Computed values

1. bcc W(110)/TeO2(101) interface: r2SCAN+rVV10 shortest distance across 1.97 Å, interface dipole 0.277 eV